compound & space group & case & theory & result \\
\hline
PdMo(NH₃)₄O₄ & I4₁/amd & - & r²SCAN+rVV10 & main component Vzz of the EFG tensor at Mo 1.30 ×10²¹ V/m²; Mo-site field-gradient asymmetry parameter 0.00; absolute value of eQV_zz/h at the molybdenum nucleus 0.693 MHz; highest Mo NQR frequency 0.208 MHz; main component Vzz of the EFG tensor at O 1.13 ×10²¹ V/m²; O-site field-gradient asymmetry parameter 0.20 \\
Hf₂NiGe & P2₁/m & - & DFT (r2SCAN) & second-order elastic constant C44 114 GPa; second-order elastic constant C55 77.0 GPa; second-order elastic constant C66 102 GPa; second-order elastic constant C15 -9.9 GPa; second-order elastic constant C25 9.0 GPa; second-order elastic constant C35 -18.1 GPa \\
CoNiAgIr & Pmm2 & - & DFT (PBEsol) & lowest zone-centre optic mode frequency (negative when imaginary) 104.0 cm-1 \\
ordered Cd₀.₂Hg₀.₂Zn₀.₆S₀.₆Te₀.₄ & Cm & - & DFT (r2SCAN) & lowest zone-centre optic mode frequency (negative when imaginary) 24.14 cm-1 \\
NaTbSi2O6 & P-1 & - & DFT (r2SCAN) & second-order elastic constant C11 126 GPa; second-order elastic constant C12 39.5 GPa; second-order elastic constant C13 56.6 GPa; second-order elastic constant C22 161 GPa; second-order elastic constant C23 30.5 GPa; second-order elastic constant C33 153 GPa \\
Ba3Bi2 & R-3c & - & DFT (r2SCAN) & hole conductivity effective mass (directional harmonic mean) 1.007 m_0 \\
BaYNi₂P₂ & P-3m1 & - & DFT (r2SCAN) & Ba-5d N(EF) per eV per Ba atom 0.21; Y-4d N(EF) per eV per Y atom 0.27; Ni-3d N(EF) per eV per Ni atom 0.40; P-3p N(EF) per eV per P atom 0.23 \\
Ga₂Se₂S & Cc & conduction-band electrons & r²SCAN+SOC & Seebeck coefficient at 900 K and a carrier concentration of 1e+18 cm⁻³ -464 uV/K; Seebeck coefficient at 900 K and a carrier concentration of 1e+19 cm⁻³ -272 uV/K; Seebeck coefficient at 900 K and a carrier concentration of 1e+20 cm⁻³ -132 uV/K \\
La₂Am & R-3m & - & DFT (r2SCAN) & imaginary part of the dielectric constant due to interband transitions at 0.5 eV 67; imaginary part of the dielectric constant due to interband transitions at 0.75 eV 50; imaginary part of the dielectric constant due to interband transitions at 1 eV 41; imaginary part of the dielectric constant due to interband transitions at 1.25 eV 38; imaginary part of the dielectric constant due to interband transitions at 1.5 eV 34; imaginary part of the dielectric constant due to interband transitions at 2 eV 24 \\
AgSn₅ & Cmmm & - & DFT (r2SCAN) & density of states at the Fermi energy 0.44 per eV per atom \\
LaFCl₂ & R3m & - & rSCAN & hole conductivity effective mass (directional harmonic mean) 1.323 m_0 \\
La2MoO5 & I4/m & - & hybrid DFT (HSE06) & electronic part of the relative permittivity (εel) 5.02; optical index n 2.24; optical birefringence 0.300; sub-gap reflectivity R 0.147; electronic polarizability volume 16.7 Å³ per formula unit \\